DFT results

Crystal & Space group & Method & Result \\
\hline
SrYMg₂ & P4/mmm, no. 123 & DFT (r2SCAN) & first-neighbor distance r(Y–Mg) 3.31 angstrom; first-neighbor distance r(Sr–Mg) 3.63 angstrom \\
La3Mg2Ge4 & C2/m & DFT (r2SCAN) & first-neighbor distance r(Mg–Ge) 2.61 angstrom; smallest germanium–germanium separation d_min 2.62 angstrom; first-neighbor distance r(La–Ge) 3.07 angstrom \\
CdH₂Cl₂ & C2/m, no. 12 & r²SCAN+rVV10 & smallest hydrogen–hydrogen separation d_min 0.74 angstrom; first-neighbor distance r(Cd–Cl) 2.64 angstrom \\
Tb₂GeB₂O₈ & Pbcn, no. 60 & DFT (r2SCAN) & first-neighbor distance r(B–O) 1.44 angstrom; first-neighbor distance r(Ge–O) 1.72 angstrom; first-neighbor distance r(Tb–O) 2.26 angstrom \\
ZnGa₂Te₃Se & P1, no. 1 & r²SCAN+rVV10 & first-neighbor distance r(Ga–Se) 2.44 angstrom; first-neighbor distance r(Zn–Se) 2.48 angstrom; first-neighbor distance r(Ga–Te) 2.62 angstrom \\
C₁₄H₁₆CoN₆O₄S₂ & P1̄, no. 2 & r²SCAN+rVV10 & first-neighbor distance r(O–H) 0.98 angstrom; first-neighbor distance r(N–H) 1.01 angstrom; first-neighbor distance r(C–H) 1.08 angstrom; first-neighbor distance r(C–N) 1.17 angstrom; first-neighbor distance r(C–O) 1.24 angstrom; smallest carbon–carbon separation d_min 1.39 angstrom \\
NaAgCdSe2 & P3m1 & r²SCAN+rVV10 & first-neighbor distance r(Ag–Se) 2.65 angstrom; first-neighbor distance r(Cd–Se) 2.69 angstrom; first-neighbor distance r(Na–Se) 2.95 angstrom \\
CsTlCo₂Br₈ & P1̄, no. 2 & r²SCAN+U+rVV10 & first-neighbor distance r(Co–Br) 2.32 angstrom; first-neighbor distance r(Tl–Br) 3.24 angstrom; first-neighbor distance r(Cs–Br) 3.69 angstrom \\
Co₃GaAl₃ & R3̄m, no. 166 & DFT (r2SCAN) & first-neighbor distance r(Co–Al) 2.44 angstrom; first-neighbor distance r(Co–Ga) 2.44 angstrom \\
Zn₇Al₅ & C2/m, no. 12 & DFT (r2SCAN) & first-neighbor distance r(Zn–Al) 2.58 angstrom; smallest zinc–zinc separation d_min 2.69 angstrom \\
Ta₃WSe₈ & Cm, no. 8 & r²SCAN+rVV10 & first-neighbor distance r(Ta–Se) 2.52 angstrom; first-neighbor distance r(W–Se) 2.56 angstrom \\
GdPuO₄ & I4₁/amd, no. 141 & r²SCAN+U & first-neighbor distance r(Pu–O) 2.27 angstrom; first-neighbor distance r(Gd–O) 2.37 angstrom \\
NiCu₂Au & I4̄m2, no. 119 & DFT (r2SCAN) & smallest copper–copper separation d_min 2.61 angstrom; first-neighbor distance r(Ni–Au) 2.61 angstrom; first-neighbor distance r(Ni–Cu) 2.61 angstrom \\
CsK₂AgI₄ & Cmcm, no. 63 & r²SCAN+rVV10 & first-neighbor distance r(Ag–I) 2.84 angstrom; first-neighbor distance r(K–I) 3.41 angstrom; first-neighbor distance r(Cs–I) 3.85 angstrom \\
ZrNb₂Rh₅ & Pbam, no. 55 & DFT (r2SCAN) & first-neighbor distance r(Nb–Rh) 2.60 angstrom; first-neighbor distance r(Zr–Rh) 2.70 angstrom \\
RbIn5S8 & C2/m & DFT (r2SCAN) & first-neighbor distance r(In–S) 2.46 angstrom; first-neighbor distance r(Rb–S) 3.40 angstrom \\